First-principles data

BaHfF6 (Cmme) | r²SCAN | total magnetic moment per formula unit 0.00 μB
(S4)(PF6)2 (P-1, #2) | r²SCAN | total magnetic moment per formula unit 0.00 μB